Sc$_{2}$MnS$_{4}$ (space group No. 12) | r²SCAN | average QTAIM charge of Mn 1.30 e | average QTAIM charge of Sc 1.86 e | average QTAIM charge of S -1.26 e
LiGaBr4 (space group P21/c) | r²SCAN+rVV10 and r²SCAN | electron Fröhlich coupling constant 2.36 | polaronic binding energy of a conduction electron 70 meV | electron-polaron mass m$_{pol}$ 0.89 m0 | ⟨ħω_LO⟩ 29 meV
Zr2Co (space group I4/mcm), (101) surface, ending in Zr over Co | r²SCAN | on-site magnetic moment μ of the outermost Co atoms 1.15 Bohr magnetons
SnPb$_{2}$SSe$_{2}$ (space group No. 164), (10$\bar{1}$0) in-plane biaxial strain of +1% | GGA-PBEsol | min. optical phonon freq. at Γ (imag. as negative) 38.26 cm-1
ZnS(001) covered by NiSi$_{2}$ | r²SCAN | specific interface energy γ$_{i}$ 0.519 J m-2
CsBaHgBr5 (space group C2/c) | r²SCAN+rVV10 | average QTAIM atomic volume of Cs 40.6 Å3 | average QTAIM atomic volume of Ba 28.8 Å3 | average QTAIM atomic volume of Hg 26.8 Å3 | average QTAIM atomic volume of Br 44.8 Å3
Pt$_{3}$CoO$_{8}$ (space group No. 166) | r²SCAN+rVV10 | number of electrons in occupied 3d states per Co atom 7.0 | band center ε_3d − E$_{VBM}$ of occupied Co states -2.51 eV | number of electrons in occupied 5d states per Pt atom 7.6 | band center ε_5d − E$_{VBM}$ of occupied Pt states -3.69 eV | number of electrons in occupied 2p states per O atom 4.8 | band center ε_2p − E$_{VBM}$ of occupied O states -4.01 eV
Mg$_{2}$Ge$_{3}$O$_{8}$ (space group No. 12), O monovacancy, on the 8j site with fractional coordinates 0.11, 0.23, 0.87 | r²SCAN with HSE06 band edges (remark: further charges may be stable) | E(+2/0) - E$_{VBM}$ 3.25 eV | E$_{CBM}$ - E(+2/0) 2.06 eV | E(0/−1) - E$_{VBM}$ 5.30 eV | E$_{CBM}$ - E(0/−1) 0.02 eV
(101) RhMnSrGe$_{2}$ surface (space group No. 119), outermost layer Mn, subsurface Ge, Ge, Rh, Sr, Mn, Ge, Ge, Rh and Sr and, on the other side, outermost layer Sr, subsurface Rh and Ge | r²SCAN | mean surface energy γ 1.20 J m-2 | mean tensile surface stress τ (in-plane average) 0.6 N/m
MnCaF$_{6}$ (space group No. 12) | GGA-PBEsol | net magnetic moment μ 0.38 μB per atom
C$_{12}$H$_{40}$As$_{2}$Mn$_{3}$N$_{8}$S$_{8}$ (space group No. 2) | r²SCAN+rVV10 | Néel temperature 18 K | T$_{ord}$ (mean field) 63 K | Θ$_{CW}$ -72 K | bandwidth of spin-wave excitations 7.0 meV | maximum spin-wave velocity 4.3 km/s
InNb$_{4}$GeN$_{2}$ (space group No. 187) | GGA-PBEsol | min. optical phonon freq. at Γ (imag. as negative) 76.58 cm-1 | basal-plane ρ$_{e}$-ph at 300 K 23.25 μΩ·cm | e-ph resistivity at 300 K (I ∥ c) 113.4 μΩ·cm | λ$_{e}$-ph 0.654 | 300 K electron mean free path 4.551 nm
(10$\bar{1}$) CdMg$_{8}$Na$_{7}$OF$_{23}$ surface (space group No. 1) | r²SCAN+rVV10 | surface energy γ 0.82 J m-2
Sr2PtCu (space group P63/mmc), +3% biaxial strain in the (0001) plane | GGA-PBEsol | mean atomic volume 32.3 Å³ per atom
InZr$_{4}$C$_{2}$P (space group No. 187) | r²SCAN | 450 nm reflectance 43 % | 550 nm reflectance 45 % | 633 nm reflectance 46 % | 650 nm reflectance 46 %
NdUH2Br4 (space group P-6m2) | r²SCAN+rVV10 shifted to the HSE06 gap (remark: 4f levels left out) | calculated onset energy in excess of the band gap E$_{g}$ 0.05 eV | direct-transition absorption onset at α = 10 × 10⁴ cm⁻¹ 3.22 eV | absorption coefficient at 589 nm from direct transitions 0.00 per μm | theoretical maximum power conversion efficiency of a 0.5 μm thick solar cell from direct absorption 16.0 %
MgSc$_{3}$ (space group No. 71) | r²SCAN | number of electrons in occupied 3d states per Sc atom 1.9 | DOS-weighted average of E − E$_{F}$ over occupied Sc 3d states -0.80 eV
Ce$_{3}$B$_{2}$O$_{6}$Cl$_{3}$ (space group No. 176) | r²SCAN+U | phonon contribution to the Helmholtz free energy (T = 50 K) 72 meV atom⁻¹ | phonon contribution to the Helmholtz free energy (T = 100 K) 69 meV atom⁻¹ | phonon contribution to the Helmholtz free energy (T = 200 K) 56 meV atom⁻¹ | phonon contribution to the Helmholtz free energy (T = 298 K) 35 meV atom⁻¹ | phonon contribution to the Helmholtz free energy (T = 600 K) -64 meV atom⁻¹ | phonon contribution to the Helmholtz free energy (T = 1000 K) -250 meV atom⁻¹
BiAu$_{2}$La (space group No. 194) | r²SCAN+rVV10 | number of electrons in occupied 5d states per La atom 2.2 | DOS-weighted average of E − E$_{F}$ over occupied La 5d states -2.76 eV | number of electrons in occupied 4f states per La atom 0.2 | DOS-weighted average of E − E$_{F}$ over occupied La 4f states -2.41 eV | number of electrons in occupied 5d states per Au atom 9.6 | DOS-weighted average of E − E$_{F}$ over occupied Au 5d states -4.63 eV
MgCd3S3Te (space group P3m1) | PET-OMat-S (machine-learned potential) | ΔE$_{f}$ -0.74 eV/atom
BiSnSr$_{2}$As (space group No. 11) | r²SCAN+rVV10 shifted to the HSE06 gap | static refractive index n(0) 3.45 | electronic dielectric constant 11.9 | index of refraction n for 589 nm light 4.35 | long-wavelength Δn 0.721 | birefringence Δn at 589 nm 1.183 | direct-transition absorption onset at α = 1 × 10⁴ cm⁻¹ 0.93 eV
(331) GaTaRh$_{2}$ surface (space group No. 225) | r²SCAN | surface energy γ 1.67 J m-2
(001) ZrSr$_{2}$O$_{4}$ surface (space group No. 138) | r²SCAN | surface energy γ 0.87 J m-2
SrTa2Ir2 (space group I4/mmm) | r²SCAN | ρ 13.02 g/cc | decomposition energy ΔE$_{d}$ (compound minus competing phases) -12 meV atom⁻¹ | cohesive energy 6.90 eV/atom | DOS at the Fermi level 0.55 per eV per atom
ZrAmBa$_{2}$O$_{6}$ (space group No. 123) | r²SCAN | Am-site μ$_{spin}$ magnitude (incl. SOC) 4.29 Bohr magnetons
Al$_{2}$BaGe$_{2}$ (space group No. 139) | r²SCAN | ρλ along the worst axis 61.5 ×10⁻¹⁶ Ω m²
AgAuO2 (space group P21/c), N on O's site | r²SCAN with HSE06 band edges | number of unpaired electrons in the 0 charge state 1 | number of unpaired electrons in the -1 charge state 0.00
RuCoMnV (space group No. 216) | r²SCAN | DOS at the Fermi level 0.24 per eV per atom
C4H10I3NOPb (space group P212121) | r²SCAN+rVV10 | conduction-band effective mass 1.10 m0
ZnSrP (space group No. 62) | r²SCAN | L* value 59 | CIELAB a* 0.00 | CIELAB yellow-blue coordinate b* -12 | C* (CIELAB color) 12
K$_{2}$AgCr$_{2}$O$_{8}$·2H$_{2}$O (space group No. 2) | r²SCAN | nearest-neighbour bond length d(O–H) 0.99 Å | nearest-neighbour bond length d(Cr–O) 1.61 Å | nearest-neighbour bond length d(Ag–O) 2.12 Å | nearest-neighbour bond length d(K–O) 2.74 Å
Pb2YbSbO6 (space group C2/m) | r²SCAN | Yb local moment 0.93 Bohr magnetons